{"formula": "Mg3Ca", "sg": "Fm-3m", "xc": "r2SCAN", "energy above the convex hull [meV atom⁻¹]": 44, "crystal binding energy relative to isolated atoms [eV/atom]": 1.86, "Fermi-level density of states [per eV per atom]": 0.46, "unrenormalized Sommerfeld coefficient γ_0 [mJ/(mol K²)]": 4.36, "ρ [g/cc]": 1.81}
{"formula": "ScCuAg", "sg": "P4/mmm", "xc": "r2SCAN", "energy above the convex hull [meV atom⁻¹]": 29, "crystal binding energy relative to isolated atoms [eV/atom]": 3.84, "Fermi-level density of states [per eV per atom]": 0.35, "unrenormalized Sommerfeld coefficient γ_0 [mJ/(mol K²)]": 2.49, "ρ [g/cc]": 7.16}
{"formula": "Ru3W", "sg": "P-6m2", "xc": "r2SCAN", "energy above the convex hull [meV atom⁻¹]": 131, "crystal binding energy relative to isolated atoms [eV/atom]": 6.63, "Fermi-level density of states [per eV per atom]": 0.98, "unrenormalized Sommerfeld coefficient γ_0 [mJ/(mol K²)]": 9.20, "ρ [g/cc]": 14.31, "SOC-corrected formation energy [eV/atom]": 0.081}
{"formula": "Fe2LaCaGe4", "sg": "P1", "xc": "r2SCAN", "energy above the convex hull [meV atom⁻¹]": 84, "crystal binding energy relative to isolated atoms [eV/atom]": 4.29, "Fermi-level density of states [per eV per atom]": 0.44, "unrenormalized Sommerfeld coefficient γ_0 [mJ/(mol K²)]": 8.40, "ρ [g/cc]": 6.09}
{"formula": "NiGePoO", "sg": "P4/nmm", "xc": "r2SCAN+rVV10", "energy above the convex hull [meV atom⁻¹]": 421, "crystal binding energy relative to isolated atoms [eV/atom]": 3.97, "Fermi-level density of states [per eV per atom]": 0.30, "unrenormalized Sommerfeld coefficient γ_0 [mJ/(mol K²)]": 2.80, "ρ [g/cc]": 7.85, "SOC-corrected formation energy [eV/atom]": -0.374}
{"formula": "Hf3Zr3Sn2", "sg": "Pmmm", "xc": "r2SCAN", "energy above the convex hull [meV atom⁻¹]": 85, "crystal binding energy relative to isolated atoms [eV/atom]": 5.66, "Fermi-level density of states [per eV per atom]": 0.83, "unrenormalized Sommerfeld coefficient γ_0 [mJ/(mol K²)]": 15.68, "ρ [g/cc]": 9.91, "SOC-corrected formation energy [eV/atom]": -0.327}
{"formula": "Ti6In2N", "sg": "P-3m1", "xc": "r2SCAN", "energy above the convex hull [meV atom⁻¹]": 0.0, "crystal binding energy relative to isolated atoms [eV/atom]": 4.85, "Fermi-level density of states [per eV per atom]": 0.59, "unrenormalized Sommerfeld coefficient γ_0 [mJ/(mol K²)]": 12.51, "ρ [g/cc]": 6.00}
{"formula": "IrRuYGe2", "sg": "I-4m2", "xc": "r2SCAN", "energy above the convex hull [meV atom⁻¹]": 0.0, "crystal binding energy relative to isolated atoms [eV/atom]": 5.86, "Fermi-level density of states [per eV per atom]": 0.33, "unrenormalized Sommerfeld coefficient γ_0 [mJ/(mol K²)]": 3.90, "ρ [g/cc]": 9.97, "SOC-corrected formation energy [eV/atom]": -0.795}